Calculated properties

P$_{2}$Te$_{2}$O$_{9}$ in Cc, no. 9, n-type conduction / r2SCAN+SOC (remark: The electrons are so heavy that they may hop rather than move in bands, which the calculation assumes) / S at carrier concentration 1e+18 cm⁻³ and T = 900 K: -784 uV/K / S at carrier concentration 1e+19 cm⁻³ and T = 900 K: -585 uV/K / S at carrier concentration 1e+20 cm⁻³ and T = 900 K: -387 uV/K / S at carrier concentration 1e+21 cm⁻³ and T = 900 K: -185 uV/K
orthorhombic Dy3FeO6 in Cmc2_1 / r2SCAN+U (remark: 4f levels left out) / computed direct gap E$_{g}$^dir: 3.37 eV